Computed values

According to MEAM (force field), a (311) slab of face-centered cubic Pt (slab thickness = 7.1 Å) has a surface energy γ of 2.15 J m⁻². Experimentally, Pt (Fm-3m) has a mean surface energy of 2.28 J/m² (polycrystal). At the r2SCAN level, the (0001) surface of VCrAl (space group P-3m1) shows a surface energy γ of 2.21 J m⁻².